First-principles data

With r²SCAN+U+rVV10, we obtain for Cs2SnVBr6 [Fm-3m] a unit cell volume (Z = 4) of 1363 Å³.
With r2SCAN, we obtain for AlGa3N2P2 [Pmm2, orthorhombic] a unit cell volume of 122.3 Å³ and a number of formula units Z of 1.